Computed values

Calculations on Ti5GeO12 (I-4m2) with r2SCAN+U yield a total magnetic moment of 0.00 μB/formula unit. Calculations on Cs4RuO4 (C2/m) with hybrid DFT (HSE06) (remark: other calculations of this phase find no net moment) yield a total magnetic moment of 2.00 μB/formula unit. Calculations on FeRhCu2 (P4/mmm) with TPSS (remark: another spin order may be lower) yield a total magnetic moment of 3.83 μB/formula unit. With DFT (r2SCAN), we obtain for ThIrP (I41md) a total magnetic moment of 0.00 μB/formula unit. Calculations on LiRuTeO6 (P42nm) with DFT (r2SCAN) yield a total magnetic moment of 0.00 μB/formula unit. Calculations on Mg8Hg8Cd15ZnSe32 (P-4) with HSEsol yield a total magnetic moment of 0.00 μB/formula unit. Calculations on HfMn3Co3Ru (R-3m) with DFT (r2SCAN) yield a total magnetic moment of 12.62 μB/formula unit. With DFT (r2SCAN), we obtain for RbSrCl3 (R-3) a total magnetic moment of 0.00 μB/formula unit.